[a thermal average over PBEsol's bands (fitted to HSE06's)] AlGeO3 (P-31m): HSE06 conductivity effective mass of electrons = 0.438 m0
[a thermal average over PBEsol's bands (fitted to HSE06's)] B3 BeTe: HSE06 conductivity effective mass of electrons = 0.352 m0
[a thermal average over PBEsol's bands (fitted to HSE06's)] HgCd3S4 (P-43m, No. 215): HSE06 conductivity effective mass of electrons = 0.156 m0
[a thermal average over PBEsol's bands (fitted to HSE06's)] NdGaO3 (Pnma, No. 62): HSE06 conductivity effective mass of electrons = 0.461 m0